NbTaRu4 (Amm2)
functional: SevenNet-l3i5 (machine-learned potential)
unit cell volume: 183.5 Å³
number of formula units Z: 2

BaPtPb3 (I4mm)
functional: r²SCAN
unit cell volume (10 atoms): 300.4 Å³

GaAl3BAs5 (R3m, #160)
functional: HSE
cell volume (hexagonal axes, 30 atoms): 632.7 Å³

CoScZrO5 (cobalt scandium zirconium oxide) (Cc, #9)
functional: r2SCAN+U
unit cell volume (Z = 4): 352.3 Å³

Sc2IrPt3 (R-3m)
functional: DFT-LDA
cell volume (hexagonal axes): 297.4 Å³
number of atoms in the cell: 18

YRuSi2 (yttrium ruthenium silicide) (Cmcm, #63)
functional: r²SCAN
cell volume V: 281.9 Å³
number of formula units Z: 4

MgSi (magnesium silicide) (Cmcm, #63)
functional: r²SCAN
volume of the unit cell: 298.1 Å³
number of atoms in the cell: 16

Au5AgSi (gold silver silicide) (P4/mmm, #123)
functional: PET-OMAD-S (machine-learned potential)
unit-cell volume: 119.4 Å³
number of formula units Z: 1
volume per atom: 17.06 Å³

Ti-Co-Sn compound Ti2Co3Sn (P-3m1, #164)
functional: r²SCAN
volume of the unit cell: 82.38 Å³
number of atoms in the cell: 6

NaClF6 (R-3)
functional: PET-MAD-S 1.6+D3(BJ) (machine-learned potential)
unit cell volume (hexagonal axes, Z = 3): 292.2 Å³

WVS4 (tungsten vanadium sulfide) (C2/m, #12)
functional: PBE+D3(BJ)
volume of the unit cell: 405.7 Å³
number of atoms in the cell: 24
volume per atom: 16.90 Å³

cubic Rb2Te
functional: GGA-PBEsol
cell volume (Z = 4): 599.6 Å³

Li-Ca-Pd compound LiCa2Pd (Fm-3m, #225)
functional: GGA-PBE
unit-cell volume (16 atoms): 392.5 Å³

La5RuTe4 (lanthanum ruthenium telluride) (I4/m, #87)
functional: PET-OMAD-S (machine-learned potential)
cell volume (20 atoms): 629.4 Å³
volume per atom: 31.47 Å³

VNi (P21/m)
functional: GGA-PBEsol
unit cell volume: 45.93 Å³
number of formula units Z: 2

LiOH·2H2O (P4mm, #99)
functional: r2SCAN+D4
unit-cell volume (Z = 1): 74.34 Å³
volume per atom: 8.260 Å³

Ti2AlC (titanium aluminum carbide) (R3m, #160)
functional: rev-vdW-DF2
cell volume V (hexagonal axes): 167.0 Å³
number of formula units Z: 3

InGa3N3As (P3m1)
functional: DFT-LDA
conventional cell volume: 117.4 Å³
number of formula units Z: 1

Y2WO4(TeO3)2 (C2/c)
functional: r²SCAN
unit cell volume: 797.4 Å³
number of atoms in the cell: 60

ZnNi2Sb (zinc nickel antimonide) (Fm-3m, #225)
functional: SevenNet-0 (machine-learned potential)
volume of the conventional unit cell (16 atoms): 228.7 Å³
volume per atom: 14.30 Å³

Cr-Pt-Cu compound CrPt2Cu (Pmmm, #47)
functional: r²SCAN
cell volume V (Z = 1): 55.56 Å³
volume per atom: 13.89 Å³

ZrTiGe (zirconium titanium germanide) (I4/mmm, #139)
functional: GGA-PBEsol
unit cell volume: 210.8 Å³
number of formula units Z: 4
volume per atom: 17.57 Å³

Pt2S3Se (Cm)
functional: r2SCAN+D3(BJ)
unit cell volume: 230.6 Å³
number of formula units Z: 2

Tl2AgInF6 (Fm-3m)
functional: r²SCAN
unit cell volume: 702.8 Å³
number of formula units Z: 4

Rb2AlInBi2H2 (Pm, #6)
functional: GGA-PBEsol
unit cell volume (8 atoms): 230.4 Å³

BiInS3 (bismuth indium sulfide) (Pnma, #62)
functional: r2SCAN+rVV10
volume of the conventional unit cell: 495.6 Å³
number of atoms in the cell: 20

Zr-Rh-Cu compound Zr4RhCu (P4/mmm, #123)
functional: r²SCAN
cell volume: 116.3 Å³
number of atoms in the cell: 6

Ag3ScGa2Se6 (silver scandium gallium selenide) (I-4, #82)
functional: HSE
volume of the unit cell (Z = 4): 1251 Å³

OsRuFe2P4 (osmium ruthenium iron phosphide) (Pm, #6)
functional: MACE-MPA-0 (machine-learned potential)
volume of the conventional unit cell: 99.26 Å³
number of atoms in the cell: 8

CdInSbTe (Pca21, #29)
functional: r2SCAN+rVV10
unit cell volume (Z = 4): 554.7 Å³

LuSiO (R-3m, #166)
functional: SevenNet-0 (machine-learned potential)
volume of the unit cell (hexagonal axes, 18 atoms): 288.3 Å³

MgCdZn5Te7 (R3m)
functional: r2SCAN+D3(BJ)
unit cell volume (hexagonal axes): 1245 Å³
number of formula units Z: 3